First-principles data

AuLaCaTe₃ (C2/m, No. 12) | r²SCAN+rVV10 | Au–Te nearest-neighbor distance: 2.70 Å | Ca–Te nearest-neighbor distance: 3.16 Å | La–Te nearest-neighbor distance: 3.18 Å
Sb2S3 (P-1) | r²SCAN+rVV10 | Sb–S nearest-neighbor distance: 2.45 Å
Ga₄Au₄Ba₃ (Immm, No. 71) | r2SCAN | Au–Ga nearest-neighbor distance: 2.61 Å | Ba–Au nearest-neighbor distance: 3.44 Å | Ba–Ga nearest-neighbor distance: 3.52 Å
MnCu₄Se₄ (I4̄2m, No. 121) | r2SCAN | Cu–Se nearest-neighbor distance: 2.40 Å | Mn–Se nearest-neighbor distance: 2.47 Å
Y4NiRu3 (I4/mmm) | r2SCAN | Y–Ru nearest-neighbor distance: 2.93 Å | Y–Ni nearest-neighbor distance: 2.94 Å
ZrULa₂N₄ (P2/m, No. 10) | r2SCAN | U–N nearest-neighbor distance: 2.29 Å | Zr–N nearest-neighbor distance: 2.29 Å | La–N nearest-neighbor distance: 2.68 Å
AlAu₂Mg₃ (Immm, No. 71) | r2SCAN | Au–Al nearest-neighbor distance: 2.63 Å | Mg–Au nearest-neighbor distance: 2.72 Å
CeCo2P2 (I4/mmm) | r2SCAN | Co–P nearest-neighbor distance: 2.25 Å | Ce–P nearest-neighbor distance: 3.02 Å
InZnBa₂ (P4/mmm, No. 123) | r2SCAN | Ba–In nearest-neighbor distance: 3.63 Å | Ba–Zn nearest-neighbor distance: 3.63 Å
monazite LaPO₄ | r2SCAN | P–O nearest-neighbor distance: 1.53 Å | La–O nearest-neighbor distance: 2.48 Å
PtK₄O₄ (I4/m, No. 87) | r2SCAN | Pt–O nearest-neighbor distance: 1.94 Å | K–O nearest-neighbor distance: 2.58 Å
orthorhombic CrTmO₃ | r²SCAN+U | Cr–O nearest-neighbor distance: 1.98 Å | Tm–O nearest-neighbor distance: 2.18 Å
C12H9ClN4OS (P-1) | r²SCAN+rVV10 | C–Cl nearest-neighbor distance: 1.74 Å
WKF₆ (Immm, No. 71) | r²SCAN+U | W–F nearest-neighbor distance: 1.89 Å | K–F nearest-neighbor distance: 2.61 Å
VMgP₄O₁₂ (C2/c, No. 15) | r²SCAN+U | P–O nearest-neighbor distance: 1.47 Å | Mg–O nearest-neighbor distance: 2.00 Å | V–O nearest-neighbor distance: 2.09 Å
C₁₄H₁₂F₂O₈Zn (C2/c, No. 15) | r²SCAN+rVV10 | H–O nearest-neighbor distance: 0.98 Å | H–C nearest-neighbor distance: 1.08 Å | C–O nearest-neighbor distance: 1.25 Å | C–F nearest-neighbor distance: 1.36 Å | closest C–C contact distance: 1.37 Å | Zn–O nearest-neighbor distance: 1.96 Å
InZn₂RuBa (P4/mmm, No. 123) | r2SCAN | Ru–Zn nearest-neighbor distance: 2.47 Å | Ru–In nearest-neighbor distance: 2.54 Å | Ba–In nearest-neighbor distance: 3.50 Å
UCm₂N₄ (Pbam, No. 55) | r2SCAN | U–N nearest-neighbor distance: 2.07 Å | nearest-neighbour distance d(Cm–N): 2.37 Å
ZnIn2O4 (Pnma) | r2SCAN | Zn–O nearest-neighbor distance: 1.84 Å | In–O nearest-neighbor distance: 2.15 Å
RbHP2O6 (C2/c) | r2SCAN | H–O nearest-neighbor distance: 1.20 Å | P–O nearest-neighbor distance: 1.47 Å | Rb–O nearest-neighbor distance: 2.92 Å
Ca3Ag4Zn2 (C2/m) | r2SCAN | Ag–Zn nearest-neighbor distance: 2.60 Å | Ca–Ag nearest-neighbor distance: 3.12 Å
AlSBr (Pca2₁, No. 29) | r²SCAN+rVV10 | Al–Br nearest-neighbor distance: 2.24 Å | Al–S nearest-neighbor distance: 2.29 Å
KCN₇ (P2₁/c, No. 14) | r2SCAN | closest N–N contact distance: 1.13 Å | C–N nearest-neighbor distance: 1.33 Å | K–N nearest-neighbor distance: 2.84 Å
Ta₃SeBr₇ (P3m1, No. 156) | r²SCAN+rVV10 | Ta–Se nearest-neighbor distance: 2.52 Å | Ta–Br nearest-neighbor distance: 2.55 Å